Simulation summary

When rhombohedral Rb$_{10}$Au$_{4}$Se [R$\bar{3}$m, rhombohedral] is calculated with DFT-r2SCAN, the D(E$_{F}$) is 0.60 per eV per atom.
We ran DFT-r2SCAN on monoclinic Y$_{4}$Hf$_{5}$N$_{10}$ [C2/m, monoclinic] and found that its formation enthalpy is -1.95 eV/atom.
We ran DFT-r2SCAN on orthorhombic barium peroxide [Pnma, orthorhombic] and found that its root-mean-square displacement of Ba along one axis at 298 K is 0.091 Å and its root-mean-square displacement of O along one axis at 298 K is 0.114 Å.
We ran DFT-r2SCAN on Hf2MoO4(PO4)2 [Pbcn] and found that its formation enthalpy is -2.89 eV/atom.
When tetragonal WRh$_{2}$Cu [I4/mmm, tetragonal] is calculated with DFT-r2SCAN, the density of states within about 0.4 eV of the Fermi energy is 0.448 states/eV per atom.
When trigonal Y$_{3}$P$_{2}$Bi [P$\bar{3}$m1, trigonal] is calculated with PET-OMat-S (machine-learned potential), the C$_{44}$ is 48.43 GPa, the Poisson's ratio (Voigt–Reuss–Hill average) is 0.305, the speed of sound (longitudinal, polycrystalline) is 4.385 km s⁻¹, the speed of sound (shear waves, polycrystal) is 2.321 km s⁻¹ and the Θ$_{D}$ (elastic) is 262.9 K.
We ran DFT-r2SCAN on AgAsOSe [P21] and found that its formation enthalpy is -0.56 eV/atom.
We ran r2SCAN + spin-orbit coupling on hole carriers in orthorhombic Ba$_{2}$PdF$_{6}$ [Cmce, orthorhombic] (remark: The holes are so heavy that they may hop rather than move in bands, which the calculation assumes) and found that its S (600 K, doping 1e+18 cm⁻³) is 812 μV/K, its S (600 K, doping 1e+19 cm⁻³) is 613 μV/K, its S (600 K, doping 1e+20 cm⁻³) is 414 μV/K and its S (600 K, doping 1e+21 cm⁻³) is 210 μV/K.
When monoclinic Li$_{3}$(NH)(NH$_{2}$) [Pm, monoclinic] is calculated with DFT-r2SCAN, the formation energy relative to the convex hull is 22 meV/atom, the crystal binding energy relative to isolated atoms is 3.21 eV/atom and the ρ is 1.33 g/cm³.
When monoclinic Y$_{3}$CoAu [C2/m, monoclinic] is calculated with DFT-r2SCAN, the intraband plasma frequency is 2.05 eV, the Fermi-surface rms average of v$_{F}$ is 2.05 ×10⁵ m/s, the ρλ is 26.5 ×10⁻¹⁶ Ω m², the lowest free-carrier plasma energy is 1.87 eV, the ω$_{p}$,max is 2.36 eV and the ρλ along the most favorable axis is 21.8 ×10⁻¹⁶ Ω m².
When a neutral missing indium atom (V$_\text{In}$) (site 2 of 3) in monoclinic In$_{5}$Sn$_{2}$Bi$_{4}$ [P2/m, monoclinic] (33-atom supercell, referenced to the pure elements) is calculated with MACE-MPA-0 (machine-learned potential), the formation energy is 0.19 eV.
We ran r2SCAN+rVV10 on tetragonal CuGaSe$_{2}$(110) on cubic Si(110) and found that its interfacial separation energy per unit area is 2.05 J m-2, its shortest cross-interface distance d$_{min}$ is 2.23 Å and its interface dipole is -0.28 eV.
When orthorhombic Bi$_{2}$OSe$_{2}$ [Cmc2$_{1}$, orthorhombic] is calculated with r2SCAN + spin-orbit coupling (remark: The undoped crystal's own electrons and holes change the coefficient by 10 μV/K or more up to 10¹⁸ per cm³ at 600 K and up to 10¹⁹ at 900 K, and the second set's often at heavier doping and lower temperature too. Those values, of which some even have their sign reversed, hang on the gap, and on giving electrons and holes the same relaxation time. r2SCAN usually makes a gap too narrow. HSE06 gives these bands a gap of 0.79 eV), the S$_{a}$ (undoped, 300 K) is -517 μV/K, the S$_{a}$ (undoped, 600 K) is -277 μV/K, the S$_{a}$ (undoped, 900 K) is -224 μV/K, the intrinsic Seebeck coefficient along the b axis at 300 K is -526 μV/K, the intrinsic Seebeck coefficient along the b axis at 600 K is -263 μV/K and the intrinsic Seebeck coefficient along the b axis at 900 K is -207 μV/K.
When orthorhombic Cr$_{2}$Zr$_{2}$TiO$_{12}$ [Pbcn, orthorhombic] is calculated with DFT-r2SCAN, the calculated energy band gap is 2.31 eV.
When monoclinic Sc$_{2}$HfIn [P2$_{1}$/m, monoclinic] is calculated with DFT-r2SCAN, the J$_{s}$ is 0.14 T and the spin polarisation at the Fermi level is 19 %.
When n-type carriers in monoclinic CuAuS$_{4}$ [P2/c, monoclinic] is calculated with HSE06 + spin-orbit coupling, the peak relaxation-time-normalized power factor at 300 K is 22 ×10¹⁰ W/(m K² s), the peak relaxation-time-normalized power factor at 600 K is 46 ×10¹⁰ W/(m K² s) and the peak relaxation-time-normalized power factor at 900 K is 61 ×10¹⁰ W/(m K² s).